Simulation summary

Crystal  Space group  Method  Unit cell volume (hexagonal axes) [Å³]  Number of formula units Z
Mn<sub>2</sub>S<sub>3</sub>  R-3c, rhombohedral  PET-OMat-S (machine-learned potential)  460.2  6